r2SCAN+U predicts that Fe2NaO4 in #2 has a D_calc of 3.94 g/cc.

DFT-LDA predicts that Y4PS3 in Pm-3m has an average volume per atom of 20 Å^3/atom.

r2SCAN+U fit to orders predicts that CsMo2F7 in P4/mmm (transition: Néel) has a Curie-Weiss temperature from energy mapping of -273 K, a width of the magnon spectrum from mapping the energies of magnetic orders onto a spin model of 47 meV and a spin-wave velocity (total-energy mapping) of 18.4 km/s.

r²SCAN gives Th2BaPN5 in #140 a magnetic moment of 0.0 Bohr magnetons per atom.